DFT-PBEsol gives fcc Ag (biaxially strained by +1.5% in the (001) plane, cell otherwise fixed) a basal-plane ρλ of 8.483 10⁻¹⁶ Ω m², a ρ0λ along c of 8.516 10⁻¹⁶ Ω m², an E(ε) − E(0) of 5.284 meV per atom and an average in-plane stress (σxx + σyy)/2 (tensile > 0) of 3.374 GPa.
DFT-PBEsol predicts that Al (space group Fm-3m) (-1% uniaxial strain along [001]) has a basal-plane ρλ of 5.036 10⁻¹⁶ Ω m², a ρ0λ along c of 5.185 10⁻¹⁶ Ω m², an E(ε) − E(0) of 0.711 meV per atom and a uniaxial normal stress (compression negative) of -1.378 GPa.
DFT-r2SCAN predicts that rhombohedral MoRu (space group R-3m) (at the lattice parameters of RuNi) has a basal-plane ρλ of 3.389 10⁻¹⁶ Ω m² and a ρ0λ along c of 5.094 10⁻¹⁶ Ω m².
DFT-PBE predicts that HfZrCN (space group P4/mmm) has a basal-plane ρλ of 11.91 10⁻¹⁶ Ω m² and a ρ0λ along c of 10.73 10⁻¹⁶ Ω m².
DFT-PBEsol gives WCu2Pt (space group P4/mmm) (on the lattice of WMo2Pt) a basal-plane ρλ of 5.890 10⁻¹⁶ Ω m² and a ρ0λ along c of 14.05 10⁻¹⁶ Ω m².
DFT-PBEsol predicts that CsCl-type AlCo ((001) biaxial strain, ε = -1.5%) has a basal-plane ρλ of 18.66 10⁻¹⁶ Ω m², a ρ0λ along c of 11.66 10⁻¹⁶ Ω m², an E(ε) − E(0) of 5.497 meV per atom and an average in-plane stress (σxx + σyy)/2 (tensile > 0) of -4.848 GPa.
DFT-PBEsol gives tetragonal PdHf2 (space group I4/mmm) ((001) biaxial strain, ε = -1%) a basal-plane ρλ of 12.16 10⁻¹⁶ Ω m², a ρ0λ along c of 11.66 10⁻¹⁶ Ω m², an E(ε) − E(0) of 2.191 meV per atom and an average in-plane stress (σxx + σyy)/2 (tensile > 0) of -1.620 GPa.
AM05 predicts that body-centered tetragonal In has a basal-plane ρλ of 6.666 10⁻¹⁶ Ω m² and a ρ0λ along c of 7.495 10⁻¹⁶ Ω m².